formula	symmetry	functional	result
LaIrIn2	Cmcm	DFT (PBEsol)	unit cell volume (Z = 4) 362.7 Å³
Ba4Sr2Ca3	C2/m, monoclinic	DFT (PBEsol)	unit cell volume (Z = 2) 908.6 Å³
Rb2NbSeBr3F2	Fmm2	DFT (PBEsol)	unit cell volume (36 atoms) 1061 Å³
chromium niobate	Imm2, orthorhombic	DFT (PBEsol)	unit cell volume (Z = 2) 207.8 Å³